Simulation summary

## MnNbSe4 (manganese niobium selenide) (P-6m2)
rev-vdW-DF2 results
volume of the unit cell (Z = 1): 124.7 Å³

## KNa2In3Cl6 (potassium sodium indium chloride) (C2/m)
r²SCAN+rVV10 results
conventional cell volume (24 atoms): 668.9 Å³

## K2CuVSe2S2 (C2/c)
DFT (r2SCAN) results
volume of the conventional unit cell: 842.6 Å³
number of formula units Z: 4

## W3C2 (tungsten carbide) (Amm2)
DFT (r2SCAN) results
cell volume (Z = 32): 1851 Å³

## FePd4Au5 intermetallic (C2/m)
DFT (r2SCAN) results
unit-cell volume (20 atoms): 320.2 Å³

## GeO6SiSn (P312)
hybrid DFT (HSE06) results
conventional cell volume (Z = 1): 86.03 Å³

## ZnSnBi2 intermetallic (Fm-3m)
DFT (PBEsol) results
unit cell volume: 419.3 Å³
number of atoms in the cell: 16

## In2GaAlN4 (indium gallium aluminum nitride) (P3m1)
GFN1-xTB (tight binding) results
cell volume V (8 atoms): 119.9 Å³

## Li4MnF7 (P-1)
r²SCAN+U results
conventional cell volume: 231.8 Å³
number of formula units Z: 2
volume per atom: 9.660 Å³

## NbCoRu intermetallic (P63/mmc)
DFT (r2SCAN) results
conventional cell volume: 82.02 Å³
number of formula units Z: 2

## Br2HfI4Tl2 (C2/m)
DFT (r2SCAN) results
unit-cell volume (18 atoms): 691.4 Å³

## Cs2Ag2ZrTe4 (C222)
HSE06+D3 results
volume of the conventional unit cell (Z = 2): 616.7 Å³